* BaCdI4 (C2/c): HSE06+D3 magnetic moment 0.00 μB per formula unit
* Gd₂V₂O₇ (P1̄, #2): r²SCAN+U total magnetic moment 9.00 μB per formula unit
* MnFeNi₂ (C2/m, #12): DFT (PBEsol) (remark: not the ground state) magnetic moment 5.41 μB per formula unit
* Ba2SbCl (R-3m): HSEsol magnetic moment 0.00 μB/formula unit
* CaMn₂Ge₂ (I4/mmm, #139): DFT (PBE) (remark: other calculations of this phase find no net moment) total spin moment 4.43 μB per formula unit
* TbOBr (P4/nmm): DFT (PBE) (remark: 4f moments left out) net magnetic moment 0.00 μB/formula unit
* Hf₂ZrTiCl₁₂ (P3̄1m, #162): hybrid DFT (HSE06) (remark: doubtful: the k-mesh, or the interpolation on it, may be too coarse; another spin order may be lower) total magnetic moment 1.00 μB per formula unit
* Cu₃BeTe₄ (I4̄2m, #121): r²SCAN+rVV10 magnetic moment 0.00 μB per formula unit